DFT results

DFT-r2SCAN run on orthorhombic HfRhGe (space group Pnma) finished: distance to the convex hull = 0.0 meV atom⁻¹, cohesive energy of the solid = 6.16 eV per atom, total DOS at the Fermi energy = 0.64 per eV per atom, bare linear specific-heat coefficient γb = 4.53 mJ/(mol K²), crystal density = 11.99 g/cm^3, DFT+SOC formation energy = -0.935 eV per atom